First-principles data

## cubic V<sub>3</sub>Si (111)/hexagonal MoS<sub>2</sub> (0001) interface
r2SCAN+rVV10 results
d<sub>min</sub> (film–substrate): 2.26 angstrom
interface dipole potential: -1.23 eV

## PdAuF5 (space group P-1)
r2SCAN results
elastic modulus c<sub>11</sub>: 150 GPa
elastic modulus c<sub>12</sub>: 12.7 GPa
elastic modulus c<sub>13</sub>: 23.4 GPa
elastic modulus c<sub>22</sub>: 38.7 GPa
elastic modulus c<sub>23</sub>: 29.9 GPa
elastic modulus c<sub>33</sub>: 62.2 GPa

## SrIn<sub>2</sub>PbCl<sub>6</sub> (space group R3)
PBEsol results
lowest optical-branch frequency at the BZ center (negative for an imaginary mode): 43.99 cm⁻¹
mean electronic dielectric constant ε<sub>∞</sub>: 3.750
polarization-averaged long-wavelength refractive index: 1.937
extraordinary minus ordinary refractive index: -0.032

## CsOH (space group Pnma)
r2SCAN results
α<sub>e</sub>: 4.45
electron polaron binding energy E<sub>p</sub>: 149 meV
electron polaron effective mass: 2.0 m_e
⟨ħω_LO⟩: 31 meV

## HfZr5N6 (space group C2/m)
r2SCAN results
luminous transmittance T<sub>lum</sub> for a 10 nm thin film: 65 %
spectral width of the indefinite-permittivity range: 0.00 eV
avg. Im ε<sub>inter</sub> for λ from 800 to 2500 nm: 7.4

## V<sub>5</sub>Mo<sub>4</sub>Pd (space group P4/mmm)
r2SCAN results
magnetic moment per atom: 0.15 μ_B/atom

## Tb5Pd2In4 (space group Pbam)
r2SCAN results
Tb 5d partial density of states at the Fermi level per eV per Tb atom: 0.78
Pd 4d partial density of states at the Fermi level per eV per Pd atom: 0.11
In 5s partial density of states at the Fermi level per eV per In atom: 0.028
In 5p partial density of states at the Fermi level per eV per In atom: 0.36

## LaRh<sub>3</sub>Pt<sub>2</sub> (space group P6/mmm)
r2SCAN results
remark: metallic, and in good metals electrons carry most of the heat
ratio of bulk modulus to shear modulus: 2.33
speed of sound (longitudinal): 4.79 km s⁻¹
shear wave velocity: 2.50 km s⁻¹
average sound velocity: 2.80 km s⁻¹
θ<sub>D</sub>: 319 K
minimum lattice contribution to the thermal conductivity: 0.80 W/m·K